brownmillerite-type AlMnSr₂O₅ by SCAN => total magnetization per formula unit 0.00 μB
Ta8Mn [I4/mmm] by r2SCAN => total magnetization per formula unit 1.77 μB
AlHTe [P213] by r2SCAN => total magnetization per formula unit 0.00 μB
Al₃In₂N₅ [Cmc2₁, orthorhombic] by r2SCAN => total magnetization per formula unit 0.00 μB
VSn₂GaO₆ [R3, rhombohedral] by r2SCAN (remark: the magnetic order is undecided) => total magnetization per formula unit 2.0 μB
RuZrCoO₆ [P2₁/c, monoclinic] by r2SCAN+U => total magnetization per formula unit 0.00 μB
IrRb₂Cs₂O₄ [C2/m, monoclinic] by r2SCAN => total magnetization per formula unit 0.00 μB
PbFeC2O6 [R-3m] by r2SCAN (remark: another spin order may be lower) => total magnetization per formula unit 4.0 μB
V3Mn2 [P4/nmm] by r2SCAN => total magnetization per formula unit 0.00 μB
Bi₄HgAu₅Cs₅ [P2/c, monoclinic] by r2SCAN => total magnetization per formula unit 0.00 μB
C₇H₁₂N₂Cl₂ [Cmcm, orthorhombic] by r2SCAN+D4 => total magnetization per formula unit 0.00 μB
DyIr3Be2 [P6/mmm] by r2SCAN (remark: 4f moments left out) => total magnetization per formula unit 0.00 μB
V₂HfO₄ [I4₁/amd, tetragonal] by PBEsol => total magnetization per formula unit 0.00 μB
SnAg₂Te₂Se [Cmc2₁, orthorhombic] by r2SCAN+rVV10 => total magnetization per formula unit 0.00 μB
CuPt₃Co₃ [Cm, monoclinic] by HSE06 (remark: another spin order may be lower) => total magnetization per formula unit 7.07 μB
Pd₃MnV [C2/c, monoclinic] by r2SCAN => total magnetization per formula unit 0.00 μB
SnSr₁₀RbSb₉ [Iba2, orthorhombic] by r2SCANh => total magnetization per formula unit 0.00 μB
Nb₅Se₂ [I4/mmm, tetragonal] by vdW-DF3-opt2 => total magnetization per formula unit 0.00 μB
Sr₃NCl₃ [Pm3̄m, cubic] by r2SCAN+rVV10 => total magnetization per formula unit 0.00 μB
GaZnMn₂ [P4/mmm, tetragonal] by r2SCAN => total magnetization per formula unit 0.00 μB
CsClO4 [P4/nbm] by r2SCAN => total magnetization per formula unit 0.00 μB
Os₅Y₂P₂ [P4/mmm, tetragonal] by PBEsol => total magnetization per formula unit 0.00 μB
copper germanium telluride [Imm2, orthorhombic] by HSE06 => total magnetization per formula unit 0.00 μB
SrYO2I [Cmcm] by HSE06 => total magnetization per formula unit 0.00 μB